Task: estimate the derived from G0W0@HSE06 result for In3As5F12 (P63mc) (start: HSE06).
Answer: G₀W₀ quasiparticle gap opening relative to HSE06 1.76 eV